{"compound": "R-3m TlBiS2(10-14) with a Fddd TiGe2(111) overlayer", "method": "r2SCAN+rVV10", "minimum interfacial distance [Å]": 2.40}
{"compound": "Pnnm FeSe2(001) with a P-3m1 NiTe2(0001) overlayer", "method": "r2SCAN+rVV10", "minimum interfacial distance [Å]": 2.61, "interface dipole Δ [eV]": -0.148}
{"compound": "Pnnm In4Se3(010) with a Fm-3m Al(111) overlayer", "method": "r2SCAN+rVV10", "minimum interfacial distance [Å]": 2.62, "interface dipole Δ [eV]": -0.393}
{"compound": "I4/mmm Ba4Sb2O(001) with a Pnma IrGe(001) overlayer", "method": "r2SCAN+rVV10", "minimum interfacial distance [Å]": 2.83, "interface dipole Δ [eV]": 2.06}
{"compound": "Pnma YScO3(001) with a P6_3/mmc Hf3Al3C5(0001) overlayer", "method": "r2SCAN+rVV10", "minimum interfacial distance [Å]": 1.77, "interface dipole Δ [eV]": 1.37}
{"compound": "F-43m BeS(110) with a P-6m2 ZrTe(10-10) overlayer", "method": "r2SCAN+rVV10", "minimum interfacial distance [Å]": 3.61, "interface dipole Δ [eV]": -0.02}
{"compound": "P6/mmm ThNi2(10-11) on Fm-3m RbH(100)", "method": "r2SCAN+rVV10", "minimum interfacial distance [Å]": 1.60, "interface dipole Δ [eV]": 2.91}
{"compound": "Fm-3m Pb(100) on P42/mnm SnO2(100)", "method": "r2SCAN+rVV10", "minimum interfacial distance [Å]": 2.30, "interface dipole Δ [eV]": -2.26}
{"compound": "Pnma BiCuS2(001) with a P6_3/mmc CuS(0001) overlayer", "method": "r2SCAN+rVV10", "minimum interfacial distance [Å]": 2.23}
{"compound": "P63/mmc Ru(10-11) on P21/c ZrO2(110)", "method": "r2SCAN+rVV10", "minimum interfacial distance [Å]": 2.03, "interface dipole Δ [eV]": 1.43}
{"compound": "R-3m KPrS2(0001) with a P-3m1 Ta2C(0001) overlayer", "method": "r2SCAN+rVV10", "minimum interfacial distance [Å]": 3.69, "interface dipole Δ [eV]": 2.51}
{"compound": "P2_1 Te2O5(001) with an I4/mcm W5Si3(101) overlayer", "method": "r2SCAN+rVV10", "minimum interfacial distance [Å]": 1.84, "interface dipole Δ [eV]": -1.37}
{"compound": "Fm-3m NaCl(100) with an I4/mmm Hf3Te2(001) overlayer", "method": "r2SCAN+rVV10", "minimum interfacial distance [Å]": 3.56, "interface dipole Δ [eV]": 0.0186}
{"compound": "P-4m2 Ga2AsP(001) [zincblende (100)] with a F-43m BN(100) overlayer", "method": "r2SCAN+rVV10", "minimum interfacial distance [Å]": 1.75}
{"compound": "Fm-3m GeTe(100) with a Fm-3m LaTe(100) overlayer", "method": "r2SCAN+rVV10", "minimum interfacial distance [Å]": 3.12, "interface dipole Δ [eV]": -1.27}
{"compound": "Cmc2_1 BaZnF4(010) with a Pm-3m RuAl(110) overlayer", "method": "r2SCAN+rVV10", "minimum interfacial distance [Å]": 1.99, "interface dipole Δ [eV]": 1.19}